Compound & Symmetry & Functional & Bulk modulus [GPa] \\
\hline
NiTiO$_3$ & P1 & r²SCAN+U & 201 \\